{"formula": "Ca2Mg(BO3)2", "sg": "C2/m, no. 12", "xc": "r2SCAN", "elastic stiffness C44 [GPa]": 9.5, "elastic stiffness C55 [GPa]": 66.1, "elastic stiffness C66 [GPa]": 70.8, "elastic stiffness C15 [GPa]": 26.9, "elastic stiffness C25 [GPa]": -4.9, "elastic stiffness C35 [GPa]": 1.1}
{"formula": "LaAgZn", "sg": "Imm2, no. 44", "xc": "r2SCAN", "imaginary dielectric function ε2 (interband only) at 3 eV": 7.5, "imaginary dielectric function ε2 (interband only) at 5 eV": 5.0}
{"formula": "Au5In", "sg": "P4/mmm, no. 123", "xc": "OFR2", "density of states within about 0.2 eV of the Fermi energy [states/eV per atom]": 0.344}
{"formula": "Ti6CoN", "sg": "P-1, no. 2", "xc": "r2SCAN", "density of electronic states at εF [per eV per atom]": 0.67}
{"formula": "TaNb2Pd", "sg": "P4mm, no. 99", "xc": "r2SCAN", "mean Bader charge on tantalum atoms [e]": 0.54, "mean Bader charge on niobium atoms [e]": 0.33, "mean Bader charge on palladium atoms [e]": -1.20}
{"formula": "CaY2Pt2Au", "sg": "I4mm", "xc": "MACE-MPA-0 (machine-learned potential)", "lowest Γ-point phonon frequency excluding acoustic modes (imaginary reported as negative) [cm⁻¹]": 29.86}
{"formula": "silver niobate (AgNbO3)", "sg": "Pm-3m, no. 221", "xc": "r2SCAN", "∂Eg/∂p [meV/GPa]": 7.8, "theoretical band-gap deformation potential dE_g/d ln V [eV]": -1.66, "theoretical slope of the minimum direct gap vs. ln(V/V0) [eV]": -1.05, "bulk modulus of elasticity [GPa]": 213}
{"formula": "K2Cu2NpSe4", "sg": "C2/m, no. 12", "xc": "r2SCAN+rVV10", "density of states effective mass for electrons [m_e]": 8.0, "conduction band effective density of states Nc at 300 K [cm^-3]": 5.7e+20, "separation between the lowest conduction band and the next one of the same spin [eV]": 0.00, "hole eff. mass [m_e]": 1.0, "effective hole mass for density of states calculations [m_e]": 2.8, "valence band effective density of states Nv at 300 K [cm^-3]": 1.2e+20}
{"formula": "C15H11FO", "sg": "Cc, no. 9", "xc": "r2SCAN+rVV10", "electron effective mass along b [m_e]": 2.1, "electron effective mass along the c axis [m_e]": 6.2}
{"formula": "Zr2Ti2C3", "sg": "C2/m, no. 12", "xc": "r2SCAN", "density of states within about 0.2 eV of the Fermi energy [states/eV per atom]": 0.387}
{"formula": "CuScS2", "sg": "P3m1, no. 156", "xc": "r2SCAN", "rms displacement of Cu along c at 298 K [angstrom]": 0.097, "rms thermal displacement of Cu atoms normal to the c axis at 298 K [angstrom]": 0.118, "rms displacement of Sc along c at 298 K [angstrom]": 0.095, "rms thermal displacement of Sc atoms normal to the c axis at 298 K [angstrom]": 0.084, "rms displacement of S along c at 298 K [angstrom]": 0.081, "rms thermal displacement of S atoms normal to the c axis at 298 K [angstrom]": 0.084}
{"formula": "Fe5Sb4", "sg": "Imm2, no. 44", "xc": "r2SCAN", "crystal density [g/cm³]": 8.13}
{"formula": "Fr2AmO4", "sg": "I4/mmm, no. 139", "xc": "r2SCAN", "unsigned on-site spin magnetic moment (Am, w/ SOC) [μ_B]": 2.70}
{"formula": "Ca2SnS3", "sg": "P-3m1", "xc": "PBEsol", "remark": "doubtful", "lowest Γ-point phonon frequency excluding acoustic modes (imaginary reported as negative) [cm⁻¹]": 64.19}
{"formula": "ZrCr3Ge2", "sg": "P63/mmc, no. 194", "xc": "r2SCAN + SOC", "spin magnetization [T]": 0.25}
{"formula": "MgPtO3", "sg": "R3c", "case": "electrons", "xc": "r2SCAN + SOC", "remark": "The undoped crystal's own electrons and holes change the coefficient by 10 μV/K or more up to 10¹⁸ per cm³ at 900 K, and the second set's often at heavier doping and lower temperature too. Those values hang on the gap, and on giving electrons and holes the same relaxation time. r2SCAN usually makes a gap too narrow. HSE06 gives these bands a gap of 2.71 eV", "absolute Seebeck coefficient S(T = 300 K) at doping level N = 1e+18 cm⁻³ [μV K⁻¹]": -717, "absolute Seebeck coefficient S(T = 300 K) at doping level N = 1e+19 cm⁻³ [μV K⁻¹]": -519, "absolute Seebeck coefficient S(T = 300 K) at doping level N = 1e+20 cm⁻³ [μV K⁻¹]": -323, "absolute Seebeck coefficient S(T = 300 K) at doping level N = 1e+21 cm⁻³ [μV K⁻¹]": -142}